Crystal; Space group; Functional; Largest unsigned sphere-projected magnetic moment among rhodium sites [μ_B]
Sr2RhHfO6; No. 12; HSE; 0.59